DFT results

triclinic Na$_{8}$Mo$_{2}$N$_{4}$SO$_{3}$ in P1, at 2.5 GPa by r²SCAN (remark: doubtful) -> hole effective mass m$_{h}$* harmonically averaged over directions 5.306 mₑ
AgZn2Ga3 in Fddd by r²SCAN -> absorption cross section per particle volume (C$_{abs}$/V) for a small sphere immersed in water, 400 to 700 nm 7.3 μm²/μm³, absorption cross section per particle volume (C$_{abs}$/V) for a small sphere immersed in water, 700 to 1350 nm 2.4 μm²/μm³
Ba3Pd2Bi4 in C2/m by r²SCAN+rVV10 -> bulk resistivity times mean free path along the axis where the product is largest 62.9 ×10⁻¹⁶ Ω m²
monoclinic Ba$_{2}$AlSi in P2$_{1}$/m by r²SCAN -> μ$_{0M}$ 0.066 T, spin polarization P at the Fermi energy -34 %
orthorhombic TiOI in Pmmn by r²SCAN+U+rVV10 shifted to the HSE06 gap -> calculated absorption onset energy minus bandgap 0.78 eV, energy at which direct absorption first reaches 10 per micrometre 2.77 eV, direct-transition absorption coefficient α(589 nm) 0.026 per μm, ideal solar cell efficiency η (thickness L = 0.5 μm, direct absorption) 8.6 %
monoclinic Ti$_{6}$SiGe$_{5}$ in C2 by r²SCAN -> density of electronic states g(E) within roughly 0.4 eV on either side of the Fermi level 0.489 states/eV per atom
triclinic C$_{14}$H$_{14}$O$_{4}$ in P$\bar{1}$ by HSE -> calculated energy gap 3.48 eV
orthorhombic BaDy$_{2}$CoO$_{5}$ in Immm by r²SCAN+U -> highest spin magnetic moment μ$_{spin}$ in any atom-centred sphere with 4f moments left out 2.44 μB
orthorhombic K$_{2}$RuBr$_{2}$Cl$_{4}$ in Fmmm by r²SCAN+rVV10 -> electron effective mass m$_{e}$* along the a direction 3.0 mₑ, m$_{e}$*[001] 3.4 mₑ
hexagonal Sc$_{2}$ZnC in P6$_{3}$/mmc by GGA-PBEsol -> second-order elastic constant C$_{33}$ 108.8 GPa, second-order elastic constant C$_{44}$ 11.14 GPa, Hill-averaged Poisson ratio 0.352, polycrystalline longitudinal sound velocity 5.209 km/s, S-wave velocity of the polycrystalline material 2.492 km/s, θ$_{D}$ from elastic constants 326.0 K
monoclinic Li$_{3}$DyHo$_{2}$Te$_{6}$ in C2/m by r²SCAN+rVV10 -> ΔE$_{f}$ -1.52 eV per atom
monoclinic Li$_{2}$MnSnS$_{4}$ in Pc by r²SCAN and HSE06 -> static dielectric constant ε$_{0}$ 7.0
monoclinic Ca$_{2}$Gd$_{2}$NiMnO$_{8}$ in Cm by r²SCAN+U -> volume 12.1 Å³ per atom
orthorhombic BiScO$_{3}$ (bismuth scandate) in Pcca by r²SCAN -> mean Bader atomic volume of bismuth 20.2 Å³, mean Bader atomic volume of scandium 9.5 Å³, mean Bader atomic volume of oxygen 15.3 Å³
zinc-blende ZnTe, complex formed by a substitutional chlorine impurity at the tellurium site and a substitutional phosphorus impurity at the tellurium site by HSE -> binding energy of the complex (energy cost of separating the pair) for Fermi energy at the valence band edge 0.43 eV, binding energy of the complex (energy cost of separating the pair) for Fermi energy at mid-gap 0.43 eV, binding energy of the complex (energy cost of separating the pair) for neutral pair from neutral constituents 2.66 eV
Pb contact on 3C-SiC(001) by r²SCAN with HSE06 band edges (remark: this method failed its lab check) -> Schottky barrier Φ$_{n}$ 0.52 eV, Schottky barrier Φ$_{p}$ 1.70 eV
tetragonal Ag$_{2}$BeGeS$_{4}$ in I$\bar{4}$, holes by HSE06+SOC -> Seebeck coefficient at 900 K and a carrier concentration of 1e+18 cm⁻³ 813 μV K⁻¹, Seebeck coefficient at 900 K and a carrier concentration of 1e+19 cm⁻³ 615 μV K⁻¹, Seebeck coefficient at 900 K and a carrier concentration of 1e+20 cm⁻³ 417 μV K⁻¹, Seebeck coefficient at 900 K and a carrier concentration of 1e+21 cm⁻³ 218 μV K⁻¹
MnCaRb2Cl6 in #225 by r²SCAN+U+rVV10 -> ⟨q$_{Bader}$⟩(Rb) 0.89 e, ⟨q$_{Bader}$⟩(Ca) 1.58 e, ⟨q$_{Bader}$⟩(Mn) 1.48 e, ⟨q$_{Bader}$⟩(Cl) -0.81 e
rhombohedral LaTa$_{2}$Co$_{9}$ in R$\bar{3}$m by r²SCAN -> ΔE$_{f}$ 0.02 eV per atom
GaBrF in P-1 by GW (G0W0 from PBEsol) -> calculated energy gap 4.45 eV
rhombohedral Zn$_{3}$Al$_{2}$Se$_{6}$ in R3 by SevenNet-0 (machine-learned potential) -> second-order elastic constant C$_{44}$ 18.11 GPa, Hill-averaged Poisson ratio 0.275, polycrystalline longitudinal sound velocity 3.838 km/s, S-wave velocity of the polycrystalline material 2.139 km/s, θ$_{D}$ from elastic constants 243.4 K
Na2YMoO4(PO4) in Ibca, (001) surface, ending in 2 O over Mo, from the bulk band edges by r²SCAN -> surface EA 3.25 eV
rhombohedral V$_{3}$Cr$_{3}$Au$_{2}$ in R$\bar{3}$, 2 + 2 superlattice by r²SCAN -> calculated energy gap 0.00 eV
tetragonal Fr$_{2}$CrI$_{4}$ in I4/mmm by r²SCAN+U+rVV10 -> Cr–I nearest-neighbor distance 2.83 Å, Fr–I nearest-neighbor distance 3.88 Å